1. LaIrGa (space group Pnma): r²SCAN shear modulus G 20.5 GPa, tensile modulus 57.8 GPa, Poisson's ratio ν 0.41, mass density 10.6 g/cm3, bulk modulus (K) 109 GPa, universal anisotropy index A^U 2.6
2. Hf2NbTiN2 (space group Amm2): PBEsol formation energy per atom -1.3 eV/atom